DFT results

Task: estimate the r2SCAN+U result for Tb3Fe5O12 in Ia-3d, no. 230.
Answer: ΔH_f -2.60 eV per atom

Q: What does LDA give for chalcopyrite-type ZnSnSb2?
A: The ΔH_f is -0.03 eV per atom.

Q: What does r2SCAN+rVV10 give for PtOF2 in Pca21?
A: The ΔH_f is -1.12 eV per atom.

Task: estimate the GGA-PBEsol result for ZrVPt4Ga2 in P-3m1, no. 164 (2 + 2 superlattice).
Answer: ΔH_f -0.73 eV per atom

Task: estimate the r²SCAN result for VFeRhPt in Pmmm, no. 47 (remark: doubtful).
Answer: ΔH_f -0.48 eV per atom

Q: What does r²SCAN give for Mg7Ga5 in C2/m, no. 12?
A: The ΔH_f is -0.06 eV per atom.

Task: estimate the r2SCAN+rVV10 result for In4Bi in C2/m, no. 12.
Answer: ΔH_f 0.03 eV per atom

Task: estimate the r²SCAN result for ZrPdAs in P-62m, no. 189.
Answer: ΔH_f -0.97 eV per atom